Crystal, Space group, Case, Theory, Remark, Result
monoclinic Ag3P11, Cm, -1.5% biaxial strain in the (001) plane, DFT-r2SCAN, -, "hole mass (harmonic mean over directions) 0.348 m_e; energy relative to the unstrained cell 3.763 meV/atom; mean in-plane stress, positive in tension -1.957 GPa"
cubic Hg3SnS4, P-43m, +1% biaxial strain in the (001) plane, DFT-r2SCAN, doubtful, hole mass (harmonic mean over directions) 0.992 m_e
MgSnSSe, -, nanosheet, DFT-r2SCAN, -, hole mass (harmonic mean over directions) 1.703 m_e
cubic CaSiO3 perovskite, Pm-3m, -4.5% uniaxial strain along [001], DFT-PBEsol, -, "hole mass (harmonic mean over directions) 0.874 m_e; energy relative to the unstrained cell 19.42 meV/atom; uniaxial stress, positive in tension -15.92 GPa"
orthorhombic Li3PSe4, Pmn2_1, -1.6% biaxial strain in the (010) plane, DFT-HSE06, doubtful, hole mass (harmonic mean over directions) 1.204 m_e
orthorhombic Al2Ga2B3P7, Imm2, -, DFT-r2SCAN, -, hole mass (harmonic mean over directions) 0.314 m_e; shear modulus (Hill average) 81.01 GPa; Young's modulus (Hill average) 196.0 GPa; Poisson's ratio (Hill average) 0.210; Vickers hardness (empirical estimate) 12.23 GPa
CsAgHgSe2, I-4m2, -, PBEsol+D3(BJ), -, hole mass (harmonic mean over directions) 0.252 m_e
rhombohedral CdYNS, R-3m, -, DFT-r2SCAN, -, hole mass (harmonic mean over directions) 0.407 m_e
orthorhombic SnGe2SiO8, Cmmm, +1.6% uniaxial strain along [010], DFT (LDA), -, hole mass (harmonic mean over directions) 1.424 m_e
rhombohedral TiZn2GeO6, R3, -, rev-vdW-DF2, -, hole mass (harmonic mean over directions) 2.801 m_e; energy of mixing from ZnTiO3 and ZnGeO3 in the R3c structure -5.489 meV/atom
rhombohedral Al5In2Sb7, R3m, -, GAM, -, hole mass (harmonic mean over directions) 0.075 m_e
orthorhombic Cs2SeS2, Cmc2_1, -, DFT (LDA), -, hole mass (harmonic mean over directions) 2.825 m_e
orthorhombic ordered Cs0.5Rb0.5S, Imm2, -, DFT (LDA), -, hole mass (harmonic mean over directions) 1.731 m_e
orthorhombic ordered Ba0.75Sr0.25Sn2, Pmn2_1, -, DFT-r2SCAN, doubtful: the gap is so narrow that the bands may be inverted, hole mass (harmonic mean over directions) 0.209 m_e
trigonal GaSrAs, P3m1, -, DFT-r2SCAN, -, hole mass (harmonic mean over directions) 0.272 m_e
CuHg2BS4, I-4, -, DFT-r2SCAN, -, hole mass (harmonic mean over directions) 0.249 m_e
VNbO5, P4/nmm, -, optB88-vdW, -, hole mass (harmonic mean over directions) 2.260 m_e
CsRbMg2Sb2, P4mm, -, DFT-PBEsol, -, hole mass (harmonic mean over directions) 0.473 m_e; shear modulus (Hill average) 12.55 GPa; Young's modulus (Hill average) 31.16 GPa; elastic constant C11 49.02 GPa; elastic constant C12 7.18 GPa; elastic constant C13 11.93 GPa
tetragonal ZnCaGeS4, I-4, -, DFT-r2SCAN, -, hole mass (harmonic mean over directions) 1.026 m_e
trigonal BaSbAsO6, P312, -, WC, doubtful, hole mass (harmonic mean over directions) 3.313 m_e
triclinic C20H24N4O10, P-1, at 1.5 GPa, PBEsol+D3(BJ), -, hole mass (harmonic mean over directions) 3.828 m_e
monoclinic CCl3F3Ge, C2/m, -, DFT (LDA), -, hole mass (harmonic mean over directions) 2.190 m_e
monoclinic Zn2HgTe3, C2, -, DFT-PBEsol, -, hole mass (harmonic mean over directions) 0.306 m_e; shear modulus (Hill average) 22.17 GPa; Young's modulus (Hill average) 56.87 GPa; Poisson's ratio (Hill average) 0.282; longitudinal speed of sound in a polycrystal 3.149 km/s
tetragonal ordered CdS0.8Se0.2, I4/m, -, MGGAC, doubtful, hole mass (harmonic mean over directions) 0.685 m_e
monoclinic Al3InAs2SbP, Pm, -, DFT-PBEsol, -, hole mass (harmonic mean over directions) 0.173 m_e; shear modulus (Hill average) 33.50 GPa; Young's modulus (Hill average) 85.62 GPa; Poisson's ratio (Hill average) 0.278; Vickers hardness (empirical estimate) 5.058 GPa
InAl5As3Bi3, P3m1, -, DFT-HSE06, doubtful: the gap is so narrow that the bands may be inverted, hole mass (harmonic mean over directions) 0.091 m_e
CdTiBr6, R-3, -, DFT-r2SCAN, -, hole mass (harmonic mean over directions) 0.979 m_e; median energy of the optical transitions 3.942 eV
monoclinic ScNa2AsSe2S2, P2/m, -, DFT-PBEsol, -, hole mass (harmonic mean over directions) 0.371 m_e
rhombohedral SrKP, R-3m, -, SOGGA, doubtful, hole mass (harmonic mean over directions) 1.469 m_e
monoclinic MgCa5TeS5, Cm, -, DFT-HSE06, -, hole mass (harmonic mean over directions) 0.513 m_e
rhombohedral Ag3Cs3P2, R-3m, -, r²SCAN+D3(BJ)-ATM+SOC, -, hole mass (harmonic mean over directions) 1.134 m_e
cubic TaYMgSrO6, F-43m, on the lattice of BaMgYTaO6, rMS-RPBEl, -, hole mass (harmonic mean over directions) 1.173 m_e